formula, space group, system, theory, remark, result
ZrLa2N2Te2, I4/mmm, -, r2SCAN, -, E_hull 75 meV atom⁻¹; cohesive energy (E_coh) 5.75 eV atom⁻¹; density 6.73 g/cc; ΔE_f with SOC -1.792 eV atom⁻¹
InY3O6, R-3, "Y vacancy defect, in the growth that favours it most", r2SCAN with HSE06 band edges, -, formation energy with the Fermi level at midgap 3.18 eV
H5NCl2, Imm2, at 2 GPa, HSE06+D3, -, calculated E_g 7.14 eV
Au3Na2Si2, C2/m, -, r2SCAN, -, gold 5d density of states at the Fermi energy per eV per gold atom 0.053; silicon 3p density of states at the Fermi energy per eV per silicon atom 0.34
Y4NiRh2, R-3m, -, r2SCAN, -, mean Y Bader volume 16.9 Å3; mean Ni Bader volume 21.3 Å3; mean Rh Bader volume 33.7 Å3
Zn2AgHf, F-43m, -, PET-OMat-S (machine-learned potential), without LO-TO splitting, highest optical phonon frequency at Γ 162 1/cm
MoTi4 (0 1 0), P21/m, 8.7 Å film, r2SCAN, -, N(E) within ~0.2 eV of E_F 1.313 states/eV per atom
SnAu2Tm2, P42/mnm, -, r2SCAN, -, superconducting transition temperature for μ* = 0.10 without 4f moments 0.38 K; superconducting transition temperature for μ* = 0.16 without 4f moments 0.00 K
ZrSeHI, -, "freestanding sheet, two layers, turned 180°, Se over H", vdW-DF-cx, -, bilayer E_bind per unit area 0.317 J/m^2
Zn3Au4Ag2, C2/m, -, r2SCAN, -, volume-normalized absorption cross section of a small nanosphere in water (400–700 nm) 22 μm²/μm³; volume-normalized absorption cross section of a small nanosphere in water (700–1350 nm) 1.6 μm²/μm³
Sc5Sb3N, P63/mcm, -, r2SCAN, -, magnitude of e²qQ/h at the N site 0.405 MHz; highest pure quadrupole resonance frequency of nitrogen 0.304 MHz
La5SbBi4, I4/m, -, MACE-MPA-0 (machine-learned potential), -, heat of formation -1.11 eV atom⁻¹